| Compound | Symmetry | System | Functional | Longest center-to-vertex distance in the Ta coordination polyhedron [angstrom] | (V − V0)/V0 [%] |
|---|---|---|---|---|---|
| TaNb2Ni2Al7 | Cm | at 4 GPa | r2SCAN | 2.850 | -2.569 |